Simulation summary

At the r²SCAN level, Zr2Co (I4/mcm, #140) shows a total magnetic moment per formula unit of 0.00 μB. At the r2SCANh level, Zn7Be24SiTe32 (P-43m) shows a total magnetic moment per formula unit of 0.00 μB. According to r²SCAN, YbLu2O4 (Fd-3m, #227) has a total magnetic moment per formula unit of 0.00 μB. According to r²SCAN, VPd5Au4 (P4/mmm) has a total magnetic moment per formula unit of 0.00 μB. According to r²SCAN, Bi2FeO6 (C2/c, #15) has a total magnetic moment per formula unit of 0.00 μB. At the r2SCAN+rVV10 level, Rb2AgCaBr6 (P4/mmm, #123) shows a total magnetic moment per formula unit of 0.00 μB. At the r²SCAN level, TiV2Se4 (C2/m, #12) shows a total magnetic moment per formula unit of 0.00 μB. According to r²SCAN, 2H-CsNiF3 (remark: the magnetic order is undecided) has a total magnetic moment per formula unit of 2.0 μB.